- La2ScRh4Si3 (space group P-4m2): r2SCAN bulk modulus 138 GPa
- Ru6Ag6ZnAlGe2Si2 (space group P4mm): PBEsol bulk modulus 175 GPa
- SrTi2F11 (space group P-1): r2SCAN bulk modulus 30 GPa
- La5AuGa4 (space group P4/mmm): r2SCAN bulk modulus 58 GPa
- Ca2Ti6O11N2 (space group Cm): r2SCAN bulk modulus 134 GPa
- TaV2O6 (space group Amm2): r2SCAN+U bulk modulus 215 GPa
- ordered Zr0.5Ti0.5SiSe (space group P4mm): SOGGA bulk modulus 126 GPa
- SrCd2Sb2 (space group P-3m1), in the SrCd2As2 lattice: r2SCAN bulk modulus 86 GPa
- Zr3IrPt2Al3 (space group P-62m): r2SCAN bulk modulus 167 GPa
- Ca2YN2 (space group R-3m): r2SCAN+rVV10 bulk modulus 58 GPa
- RhOF (space group P2_1): r2SCAN bulk modulus 144 GPa
- Ba2TeSe5 (space group Cm): r2SCAN+rVV10 bulk modulus 33 GPa